Calculated properties

## Ca$_{2}$ZnGe (P2$_{1}$/m)
r²SCAN, harmonic, at constant volume results
r²SCAN-calculated harmonic lattice heat capacity C$_{v}$ at 298 K: 95.6 J/(mol K)